Calculated properties

SrHgIn3 (I4mm)
functional: HSE06
unit-cell volume (Z = 2): 281.9 Å³

LaYGeI2 (R3m)
functional: MACE-MPA-0+D3(BJ) (machine-learned potential)
unit-cell volume (hexagonal axes, 15 atoms): 508.1 Å³

Al5PAs4 (Cm)
functional: PBEsol
unit-cell volume: 448.0 Å³
number of formula units Z: 2

Mg5InAl9Te20 (I-4)
functional: r2SCAN+rVV10
unit-cell volume: 2267 Å³
number of atoms in the cell: 70

In3Ga5Sb5As3 (Pmm2)
functional: r2SCAN
unit-cell volume: 460.2 Å³
number of formula units Z: 1
volume per atom: 28.76 Å³

In3Ga4P4As3 (R3m)
functional: SevenNet-l3i5 (machine-learned potential)
unit-cell volume (hexagonal axes): 1028 Å³
number of atoms in the cell: 42

Nb2Se3 (P2_1/m)
functional: GFN1-xTB (tight binding)
unit-cell volume (Z = 2): 181.7 Å³

Fe2RhPd9 (P4/mmm)
functional: r2SCAN
unit-cell volume: 174.2 Å³
number of formula units Z: 1

HgZn4BeTe6 (C222)
functional: r2SCAN+rVV10
unit-cell volume: 672.7 Å³
number of atoms in the cell: 24
volume per atom: 28.03 Å³

Ga4AlAs5 (I-4m2)
functional: PBE
unit-cell volume (20 atoms): 473.3 Å³
volume per atom: 23.67 Å³

La5Pb3 (P63/mcm)
functional: r2SCAN
unit-cell volume: 569.0 Å³
number of atoms in the cell: 16

hexagonal nickel nitride
functional: PET-OMat-S (machine-learned potential)
unit-cell volume: 78.73 Å³
number of atoms in the cell: 8

TaAu6Ag (C2/m)
functional: optPBE-vdW
unit-cell volume: 288.4 Å³
number of atoms in the cell: 16

HfSi3O8 (C2/m)
functional: r2SCAN
unit-cell volume: 213.0 Å³
number of formula units Z: 2

Ni2HfSi (Pnma)
functional: PBEsol
unit-cell volume (Z = 4): 211.7 Å³

CsRbAuBi (Ama2)
functional: LDA
unit-cell volume: 611.0 Å³
number of formula units Z: 4

LaPdNi4 (Cmmm)
functional: MACE-MPA-0 (machine-learned potential)
unit-cell volume: 184.5 Å³
number of atoms in the cell: 12

LiBiCdCl6 (R3)
functional: r2SCAN+rVV10
unit-cell volume (hexagonal axes, Z = 3): 677.2 Å³

CaFe3O(PO4)3 (P2_1/m)
functional: r2SCAN+U
unit-cell volume: 480.4 Å³
number of formula units Z: 2

TiFe6Al6 (Immm)
functional: r2SCAN
unit-cell volume (26 atoms): 348.9 Å³
volume per atom: 13.42 Å³

Ti2NbIn (P4/mmm)
functional: r2SCAN
unit-cell volume (4 atoms): 73.22 Å³
volume per atom: 18.30 Å³

Ca2LaTaO6 (Pmm2)
functional: PBEsol
unit-cell volume: 169.0 Å³
number of formula units Z: 1
volume per atom: 16.90 Å³

Fe2CoPd3Ni2 (R3m)
functional: PBEsol
unit-cell volume (hexagonal axes): 298.3 Å³
number of formula units Z: 3

MnNiSn (Cmcm)
functional: HSE06
unit-cell volume (12 atoms): 190.1 Å³
volume per atom: 15.85 Å³

Ga4AlN2As3 (Cm)
functional: r2SCAN
unit-cell volume: 358.8 Å³
number of formula units Z: 2
volume per atom: 17.94 Å³

LiBa3LaSi2N6 (Cc)
functional: r2SCANh
unit-cell volume: 910.5 Å³
number of formula units Z: 4

Hf4AuSnN2 (P-6m2)
functional: SevenNet-l3i5 (machine-learned potential)
unit-cell volume (Z = 1): 132.5 Å³

Al2B (P-3m1)
functional: r2SCAN
unit-cell volume: 75.42 Å³
number of atoms in the cell: 6

MgMnAu3Sn (R3m)
functional: N12
remark: not the ground state
unit-cell volume (hexagonal axes, Z = 3): 339.2 Å³

B2 ScIr (Pm-3m)
functional: HSE06+D3
unit-cell volume: 31.46 Å³
number of formula units Z: 1
volume per atom: 15.73 Å³

lithium thiophosphate (Li3PS4) (Pmn2_1)
functional: r2SCAN+rVV10
unit-cell volume (Z = 2): 309.4 Å³
volume per atom: 19.34 Å³

Mn2BeP2 (Ibam)
functional: r2SCAN
unit-cell volume (Z = 4): 333.6 Å³
volume per atom: 16.68 Å³